Calculated properties

K2CuCoF6 [P4/mmm] by r²SCAN+U => quadrupole coupling size (Cu) 57.2 MHz, highest NQR line (Cu) 28.6 MHz, field gradient Vzz (Co) 9.42 ×10²¹ V/m², field gradient's asymmetry (Co) 0.04, quadrupole coupling size (Co) 95.7 MHz, highest NQR line (Co) 20.5 MHz
CoNbO4 [C2/m], at 600 K by r²SCAN+U => lattice thermal conductivity (a) 11 W/(m K), lattice thermal conductivity (b) 15 W/(m K), lattice thermal conductivity (c) 11 W/(m K)